DFT results

| formula | symmetry | functional | result |
|---|---|---|---|
| MnIr₃Al₄ | Pmmm | r²SCAN + SOC | magnetocrystalline anisotropy energy per unit volume 3.05 MJ/m³; anisotropy energy E_ani 2.0 meV per magnetic atom; dimensionless magnetic hardness (κ) 6.29; BH_max limit 19 kJ/m³; μ₀M_spin 0.31 T |
| Pt2CrS6 | C2/m | r²SCAN + SOC | magnetocrystalline anisotropy energy per unit volume 0.56 MJ/m³; anisotropy energy E_ani 0.60 meV per magnetic atom; μ₀M_spin 0.17 T |
| BaCa₂VF₈ | P2/m | r²SCAN + SOC | magnetocrystalline anisotropy energy per unit volume 0.071 MJ/m³; anisotropy energy E_ani 0.078 meV per magnetic atom; μ₀M_spin 0.20 T |
| Li₂BaCoO₄ | I-42m | r²SCAN + SOC | magnetocrystalline anisotropy energy per unit volume 0.10 MJ/m³; anisotropy energy E_ani 0.065 meV per magnetic atom; anisotropy field 0.45 T; dimensionless magnetic hardness (κ) 0.63; BH_max limit 63 kJ/m³; μ₀M_spin 0.56 T |
| Mn₂AlC | P6₃/mmc | r²SCAN + SOC | magnetocrystalline anisotropy energy per unit volume -0.66 MJ/m³; anisotropy energy E_ani -0.093 meV per magnetic atom |
| Ta2Co3Ru | P63/mmc | r²SCAN + SOC | magnetocrystalline anisotropy energy per unit volume -4.36 MJ/m³; anisotropy energy E_ani -0.72 meV per magnetic atom |
| Ta₈Fe | I4/mmm | r²SCAN + SOC | magnetocrystalline anisotropy energy per unit volume -1.28 MJ/m³; anisotropy energy E_ani -1.2 meV per magnetic atom |
| TaFeCoGa | F-43m | r²SCAN + SOC | magnetocrystalline anisotropy energy per unit volume -1.65 MJ/m³; anisotropy energy E_ani -0.27 meV per magnetic atom |